According to SCAN, PtSi4 in Ccce, No. 68 (at 7.5 GPa) has a mean density of states in a window of roughly ±0.2 eV centred on EF of 0.096 states/eV per atom.

At the Meep, on r2SCAN level, Nb6SnBi in Pm-3 shows an extinction ratio of the wire-grid polariser at a wavelength of 365 nm of 35.9 dB and a wire grid polarizer transmission (365 nm) of 66 %.

According to DD-RSH-CAM, as a correction to r2SCAN, a (010) slab of indium(III) oxide (In2O3) in Pnma, No. 62 has an E_vac − E_CBM (DD-RSH-CAM) of 4.51 eV and a surface ionisation potential of the most stable crystal face calculated with DD-RSH-CAM of 6.75 eV. Experiment gives In2O3 (Ia-3) a surface electron affinity of 4.5 eV and a surface ionisation energy of 8.15 eV.

According to r2SCAN with HSE06 band edges, the interface between TaSi2 and InGaP2(110) (remark: this method failed a lab check: a barrier's change between two contacts on one III–V crystal; this method failed a lab check: a barrier's change between two nitrides or other such compounds on Si or Ge) has a Schottky barrier Φn of 0.86 eV and a Schottky barrier Φp of 0.88 eV.

According to r2SCAN meta-GGA, NiGa5 in I4/mcm, No. 140 has a plasma frequency ωp of 5.02 eV, an rms band velocity at the Fermi level of 8.66 ×10⁵ m/s, a resistivity–mean free path product (ρλ) of 18.5 ×10⁻¹⁶ Ω m², a minimum plasma energy ħω_p of 3.74 eV, a largest principal plasma frequency of 6.91 eV and a ρ0λ along the best axis of 11.0 ×10⁻¹⁶ Ω m².

At the r2SCAN meta-GGA level, Ti19Se20 in P1, No. 1 shows a minimum titanium–selenium bond distance d_min of 2.50 angstrom.

At the DFT (PBEsol) level, K3Sc3SeS2Te3 in Cm, No. 8 shows a ΔHf of -1.5 eV atom⁻¹.

At the r2SCAN+rVV10 level, Ba2SrCaTe4 in P2/m (at 600 K) shows a phonon thermal conductivity of 2.1 W m-1 K-1, a lattice thermal conductivity κl in the absence of isotopic disorder of 2.2 W m-1 K-1, a κL at 100 nm grain size of 1.6 W m-1 K-1, a thermal diffusivity of the lattice of 2.0 mm²/s, a heat capacity at constant volume (Cv) of 1.07 MJ/(m³ K) and a heat-capacity-weighted anharmonic linewidth (% of frequency) of 3.3.

According to r2SCAN meta-GGA, MgAg8In2 in C2/m, No. 12 has an unscreened free-carrier plasma energy ħω_p of 7.18 eV, a minimum unscreened plasma energy over polarizations of 6.72 eV, a lowest plasmon energy of 8.16 eV, a plasmonic FOM (−Re ε/Im ε) at 633 nm of 1.3, a solar absorptance at zero transmittance of 18 % and a T_lum (film thickness 10 nm) of 29 %.

According to r2SCAN meta-GGA, Ca2LaPt2 in P21/m, No. 11 has a CIELAB lightness L* of 73, a color coordinate a* of -1, a b* of 12 and a CIE 1976 a,b chroma of 12.

At the r2SCAN+rVV10 and r2SCAN level, litharge (lead(II) oxide) shows a frequency of the strongest IR mode of 254 cm^-1, an IIR of the strongest band of 1341 km/mol, a total integrated IR intensity of 1699 km/mol and a maximum polar LO phonon wavenumber of 491 cm^-1.

According to r2SCAN with spin–orbit coupling, hole transport in LaMgSn2 in I-42m, No. 121 (remark: The undoped crystal's own electrons and holes change the coefficient by 10 μV/K or more up to 10²¹ per cm³ at 300 K, up to 10²¹ at 600 K and up to 10²¹ at 900 K, and the second set's often at heavier doping and lower temperature too. Those values hang on the overlap, and on giving electrons and holes the same relaxation time. r2SCAN can close a real gap. HSE06 gives these bands no gap) has a thermopower at room temperature for a doping level of 1e+18 cm⁻³ of 4 uV/K, a thermopower at room temperature for a doping level of 1e+19 cm⁻³ of 4 uV/K, a thermopower at room temperature for a doping level of 1e+20 cm⁻³ of 5 uV/K and a thermopower at room temperature for a doping level of 1e+21 cm⁻³ of 14 uV/K.